[r2SCAN+rVV10] CuHgSeBr (Pmma): average Bader volume of Cu = 15.2 Å3, average Bader volume of Hg = 25.9 Å3, average Bader volume of Se = 27.9 Å3, average Bader volume of Br = 32.5 Å3
[r2SCAN with HSE06 band edges] La6WO12 (R-3), La vacancy: emission FWHM at room temperature for electron capture in charge state -2 = 0.57 eV